DFT results

| compound | symmetry | system | functional | remark | magnetic moment per atom [μB/atom] |
|---|---|---|---|---|---|
| Ni2InGaO5 | P1, No. 1 | - | r²SCAN+U | the magnetic order is undecided | 0.0 |
| LiAlGeSe4 | I-4, No. 82 | - | r²SCAN+rVV10 | - | 0.0 |
| VMo2TaSe8 | P3m1 | +0.75% uniaxial strain along [11-20] | r²SCAN+rVV10 | - | 0.1 |
| ZnMn2SnO6 | R3 | spins ferromagnetic | DFT-HSE06 | - | 0.8 |
| Fe2TiO5 | Cmcm | - | r²SCAN+U | - | 0.0 |
| CsZnPuCl6 | P312, No. 149 | - | r²SCAN+rVV10 | - | 0.6 |
| Li2Pb3PaS6 | C2/m, No. 12 | - | DFT-r2SCAN | - | 0.1 |
| Co4Pt5Cd | P4/mmm, No. 123 | - | DFT-HSE06 | - | 1.0 |